Formula & Symmetry & Method & Remark & Magnetic moment per formula unit [μB] \\
\hline
BiNiO2F & Cm & HSE06+D3 & - & 0.00 \\
GdKS₂ (gadolinium potassium sulfide) & No. 166 & DFT-r2SCAN & other calculations of this phase find no net moment & 7.0 \\
Co3Ir3Cu2Al6 & Pm & DFT-PBEsol & another spin order may be lower & 2.70 \\
Nb5S8 & C2/m & r2SCAN+rVV10 & the magnetic order is undecided & 0.40 \\
NaAu₂O₄ (sodium gold oxide) & No. 88 & DFT-r2SCAN & - & 1.00 \\
CdSiSb₂ & No. 122 & HSEsol & - & 0.00 \\
Y₂CoAuC (yttrium cobalt gold carbide) & No. 123 & DFT-r2SCAN & - & 0.00 \\
Y₇Ir₅Te₈ (yttrium iridium telluride) & No. 38 & r2SCAN+rVV10 & - & 0.00 \\